First-principles data

Formula  Symmetry  Functional  Result
SrCaPd2H4  P4/mmm, No. 123  DFT-r2SCAN  volume of the unit cell 102.4 Å³; number of formula units Z 1
CuInW2O8  C2/c, No. 15  DFT-PBEsol  unit cell volume 550.3 Å³; number of formula units Z 4; volume per atom 11.46 Å³